| compound | symmetry | functional | spectral width of the hyperbolic regime [eV] | mean ε2 over 800–2500 nm (interband only, no Drude term) |
|---|---|---|---|---|
| monoclinic Zn3AuAgCu | P2_1/m, No. 11 | DFT-r2SCAN | 0.00 | 25 |